Within DFT-r2SCAN, Sc2Rh3Si5 [Ibam] is found to have a cell volume V (40 atoms) of 617.6 Å³.

Within r²SCAN+D3(BJ)+SOC, LuZrCu2Ga2 [P-6m2] is found to have a volume of the unit cell (Z = 1) of 101.4 Å³ and a volume per atom of 16.91 Å³.

Within DFT (LDA), Li2PbSnCl6 [R3] is found to have a unit cell volume (hexagonal axes) of 665.9 Å³ and a number of atoms in the cell of 30.

W3Ta2TiAl2 [Pm] was studied in DFT-PBEsol, where its conventional cell volume (Z = 1) equals 126.7 Å³.

Within HSEsol, ordered Rb0.8Na0.2NbO3 [Pm] is found to have a unit cell volume of 648.5 Å³ and a number of atoms in the cell of 50.

YMo [P4/nmm] was studied in DFT-r2SCAN, where its unit cell volume equals 1836 Å³, its number of atoms in the cell equals 80 and its volume per atom equals 22.95 Å³.

Ti4S [P2/c] was studied in DFT-r2SCAN, where its cell volume V equals 171.7 Å³ and its number of formula units Z equals 2.

CuNdO2 [I41/amd] was studied in DFT-PBE, where its cell volume V equals 237.8 Å³ and its number of atoms in the cell equals 16.

beta-BaZrP2O8 was studied in SCAN, where its unit-cell volume equals 182.0 Å³ and its number of formula units Z equals 1.

MgP2 [Cmce] was studied in SevenNet-l3i5 (machine-learned potential), where its unit cell volume equals 685.0 Å³ and its number of formula units Z equals 12.

Within MACE-MPA-0 (machine-learned potential), ordered ZnGe0.5Si0.5Sb2 [I-4] is found to have a unit cell volume (16 atoms) of 462.3 Å³.

Ti2CrCN2 [P-3m1] was studied in DFT-PBEsol, where its conventional cell volume equals 55.21 Å³ and its number of atoms in the cell equals 6.

Within SevenNet-0 (machine-learned potential), ordered Hf0.5Ti0.5O2 [P-4m2] is found to have a unit-cell volume of 64.02 Å³ and a number of atoms in the cell of 6.

Within DFT-PBEsol, alpha-NaFeO2 [R-3m] (remark: not the ground state) is found to have a cell volume V (hexagonal axes, 12 atoms) of 127.2 Å³.

YWN3 [Cmcm] was studied in DFT (LDA), where its cell volume equals 261.1 Å³ and its number of atoms in the cell equals 20.

Within MACE-MPA-0+D3(BJ) (machine-learned potential), Ba2AlTaO6 [Fm-3m] is found to have a unit-cell volume of 511.5 Å³, a number of formula units Z of 4 and a volume per atom of 12.79 Å³.

Cs2MoI3Br3 [P-3m1] was studied in DFT-r2SCAN, where its unit-cell volume (18 atoms) equals 709.1 Å³ and its volume per atom equals 39.40 Å³.

Within DFT-HSE06, Ag4Al [Immm] is found to have a unit cell volume (Z = 2) of 171.7 Å³ and a volume per atom of 17.17 Å³.

AgSn [P3m1] was studied in DFT-PBE (remark: doubtful: it relaxed to a cell whose proportions differ from the given one's by over 8%), where its unit-cell volume equals 91.57 Å³ and its number of formula units Z equals 2.

Within DFT-r2SCAN, K12BaY13BiS25 [P1] is found to have a unit cell volume (52 atoms) of 1369 Å³.

Cs3Sc2Br9 [P63/mmc] was studied in r²SCAN+rVV10, where its volume of the unit cell equals 958.2 Å³ and its number of formula units Z equals 2.

Within SevenNet-l3i5+D3(BJ) (machine-learned potential), AgH4YO4 [P2/m] is found to have a cell volume V of 105.9 Å³ and a number of formula units Z of 1.

Within SevenNet-0 (machine-learned potential), C15 TiCo2 is found to have a unit cell volume of 294.2 Å³, a number of formula units Z of 8 and a volume per atom of 12.26 Å³.

KTlSnF6 [P-31c] was studied in DFT-r2SCAN, where its unit-cell volume (Z = 2) equals 346.9 Å³.

Cd3HgSe4 [Cm] was studied in DFT-PBEsol, where its cell volume V equals 453.2 Å³ and its number of formula units Z equals 2.

PbBi2V2O9 [Cmc21] was studied in PBE+U, where its unit-cell volume equals 763.3 Å³, its number of formula units Z equals 4 and its volume per atom equals 13.63 Å³.

Eu2YbN2 [P-3m1] was studied in r²SCAN+rVV10, where its unit cell volume equals 97.30 Å³ and its number of atoms in the cell equals 5.

Within r²SCAN+D3(BJ)-ATM, YBiV2O8 [I-4m2] is found to have a unit cell volume of 329.4 Å³, a number of atoms in the cell of 24 and a volume per atom of 13.72 Å³.

InAlO2 [R-3m] was studied in DFT-r2SCAN, where its cell volume (hexagonal axes) equals 138.5 Å³ and its number of formula units Z equals 3.

MgThN2 [R-3m] was studied in DFT-r2SCAN, where its unit cell volume (hexagonal axes, 12 atoms) equals 177.1 Å³.

Within vdW-DF3-opt2, B2 CoAl [Pm-3m] is found to have a unit cell volume of 22.76 Å³ and a number of atoms in the cell of 2.

Within DFT-PBEsol, Na5AgTe3 [P3m1] is found to have a unit cell volume (Z = 1) of 267.3 Å³.